First-principles data

crystal	symmetry	theory	result
Ca2Co12P7	P-6	r²SCAN	E above hull 0.0 meV per atom; crystal binding energy relative to isolated atoms 4.66 eV atom⁻¹; density of states at the Fermi level 0.23 per eV per atom; Sommerfeld constant without mass enhancement 11.3 mJ/(mol K²); ρ 6.72 g/cm3
Sc5Sn3P	P63/mcm	r²SCAN	E above hull 0.0 meV per atom; crystal binding energy relative to isolated atoms 4.68 eV atom⁻¹; density of states at the Fermi level 0.37 per eV per atom; Sommerfeld constant without mass enhancement 7.92 mJ/(mol K²); ρ 5.14 g/cm3; E<sub>form</sub> (SOC) -0.979 eV atom⁻¹
Ba3LaPt2O9	C2/c	r²SCAN	E above hull 1 meV per atom; crystal binding energy relative to isolated atoms 5.32 eV atom⁻¹; density of states at the Fermi level 0.40 per eV per atom; Sommerfeld constant without mass enhancement 14.2 mJ/(mol K²); ρ 7.62 g/cm3; E<sub>form</sub> (SOC) -2.214 eV atom⁻¹
monoclinic Eu<sub>2</sub>VO<sub>4</sub>	C2/m, No. 12	r²SCAN+U	E above hull 0.0 meV per atom; density of states at the Fermi level 1.09 per eV per atom; Sommerfeld constant without mass enhancement 18.06 mJ/(mol K²); ρ 7.70 g/cm3